Computed values

- monoclinic C₄H₈N₂O₃ (space group No. 4): r2SCAN+rVV10 shifted to the HSE06 gap refractive index at 589 nm (along b) 1.53, refractive index at 589 nm (at 14° from c) 1.66, refractive index at 589 nm (at 16° from a) 1.76
- tetragonal CrO(PO₄) (space group No. 85): r2SCAN+U+rVV10 shifted to the HSE06 gap refractive index at 589 nm (across c) 2.12, refractive index at 589 nm (along c) 2.23